Simulation summary

We ran GAM on HfPtTe₄ (space group C2/m) and found that its density of electronic states g(E) within roughly 0.2 eV on either side of the Fermi level is 0.353 states/eV per atom.
When Ta₂TiGe (space group Cmcm) is calculated with LDA+SOC, the density of electronic states g(E) within roughly 0.2 eV on either side of the Fermi level is 0.761 states/eV per atom.
When Mo₄PdSi₅ (space group P4/mmm) is calculated with DFT (LDA), the density of electronic states g(E) within roughly 0.2 eV on either side of the Fermi level is 0.784 states/eV per atom.
When a (100)-oriented surface of Zr₂MoGe₂ (space group P4/mbm) (13.6 Å slab) is calculated with r2SCAN+SOC, the density of electronic states g(E) within roughly 0.2 eV on either side of the Fermi level is 0.645 states/eV per atom.
We ran DFT-r2SCAN on TiRh (space group P2/m) and found that its density of electronic states g(E) within roughly 0.2 eV on either side of the Fermi level is 0.865 states/eV per atom.
When TaCu (space group P4/mmm) is calculated with DFT-r2SCAN, the density of electronic states g(E) within roughly 0.2 eV on either side of the Fermi level is 0.824 states/eV per atom and the total energy with respect to the CsCl structure type is -53.67 meV atom⁻¹.
We ran DFT-r2SCAN on NiAl₂Se₄ (space group C2/m) (lattice fixed to that of NiCo₂Se₄) and found that its density of electronic states g(E) within roughly 0.2 eV on either side of the Fermi level is 0.386 states/eV per atom.
When Mg₃PdGa₂Al₃ (space group P6̄2m) is calculated with r2SCAN-L (remark: doubtful), the density of electronic states g(E) within roughly 0.2 eV on either side of the Fermi level is 0.356 states/eV per atom.
We ran DFT-HSE06 on NiAs-type AlAs (under biaxial strain of +2.4% in the (0001) plane, other dimensions fixed) and found that its density of electronic states g(E) within roughly 0.2 eV on either side of the Fermi level is 0.136 states/eV per atom, its strain energy E_s is 13.20 meV atom⁻¹ and its ⟨σ_∥⟩ (tension positive) is 4.757 GPa.
When Mg₄LaZn (space group P4/mmm) is calculated with DFT-HSE06 (remark: doubtful), the density of electronic states g(E) within roughly 0.2 eV on either side of the Fermi level is 0.424 states/eV per atom.
We ran rSCAN on LaNiSiN (space group P4/nmm) and found that its density of electronic states g(E) within roughly 0.2 eV on either side of the Fermi level is 0.458 states/eV per atom.
We ran rVV10 on Sr₂CaInN₃ (space group P4/mmm) and found that its density of electronic states g(E) within roughly 0.2 eV on either side of the Fermi level is 0.251 states/eV per atom.
When Y₂NiZn (space group P2₁/m) (uniaxial strain ε = +1.6% along [001]) is calculated with DFT-HSE06, the density of electronic states g(E) within roughly 0.2 eV on either side of the Fermi level is 0.683 states/eV per atom.
We ran DFT-HSE06 on TiTa4Mo (space group C2/m) and found that its density of electronic states g(E) within roughly 0.2 eV on either side of the Fermi level is 0.912 states/eV per atom, its VRH shear modulus G is 74.54 GPa, its Young's modulus (Voigt–Reuss–Hill average) is 198.3 GPa, its Poisson's ratio (Hill) is 0.330, its v_L (polycrystal) is 4.622 km s⁻¹ and its speed of sound (shear waves, polycrystal) is 2.328 km s⁻¹.
We ran DFT-r2SCAN on CaFe₂Si₂ (space group I4/mmm) and found that its density of electronic states g(E) within roughly 0.2 eV on either side of the Fermi level is 0.433 states/eV per atom, its DOS spin polarization near E_F is 41.46 % and its largest local magnetic moment (spin contribution) is 2.270 μB.
When CoNiCuAl2 (space group P3m1) (at 12 GPa) is calculated with DFT (LDA), the density of electronic states g(E) within roughly 0.2 eV on either side of the Fermi level is 0.522 states/eV per atom.
When SrZn2Sn2 (space group P21/m) is calculated with rev-vdW-DF2, the density of electronic states g(E) within roughly 0.2 eV on either side of the Fermi level is 0.242 states/eV per atom.
When Zr2Ir2SnAl (space group P-6m2) (on the lattice of Zr2Ir2GaAl) is calculated with DFT-r2SCAN, the density of electronic states g(E) within roughly 0.2 eV on either side of the Fermi level is 0.646 states/eV per atom.
We ran DFT-PBEsol on PtAl5 (space group P-3m1) and found that its density of electronic states g(E) within roughly 0.2 eV on either side of the Fermi level is 0.393 states/eV per atom, its directionally averaged bare plasma frequency is 7.700 eV, its ab-plane unscreened plasma frequency is 7.481 eV, its intraband plasma frequency ω_p (E ∥ c) is 8.119 eV, its directionally averaged resistivity–mean free path product is 8.888 10⁻¹⁶ Ω m² and its ab-plane ρ × λ is 9.606 10⁻¹⁶ Ω m².
When 3R-TaS₂ (space group R3m) is calculated with HSEsol, the density of electronic states g(E) within roughly 0.2 eV on either side of the Fermi level is 0.614 states/eV per atom and the average Fermi velocity is 3.333 10⁵ m/s.
When CuTi4Al5 (space group P4/mmm) is calculated with DFT-PBEsol, the density of electronic states g(E) within roughly 0.2 eV on either side of the Fermi level is 0.738 states/eV per atom, the VRH shear modulus G is 68.67 GPa, the Young's modulus (Voigt–Reuss–Hill average) is 173.5 GPa, the elastic stiffness constant C11 is 207.1 GPa, the elastic stiffness constant C12 is 61.90 GPa and the elastic stiffness constant C13 is 100.6 GPa.
When the (001) surface of MgTbNi (space group Cmcm) (3.9 Å film) is calculated with DFT-PBEsol, the density of electronic states g(E) within roughly 0.2 eV on either side of the Fermi level is 3.072 states/eV per atom, the DOS spin polarization near E_F is -74.60 % and the largest local magnetic moment (spin contribution) is 5.769 μB.
We ran DFT-r2SCAN on Co6N (space group P-31m) (no spin) and found that its density of electronic states g(E) within roughly 0.2 eV on either side of the Fermi level is 2.386 states/eV per atom.
When BaMgAg₂In₂ (space group P3̄m1) is calculated with DFT-HSE06, the density of electronic states g(E) within roughly 0.2 eV on either side of the Fermi level is 0.476 states/eV per atom.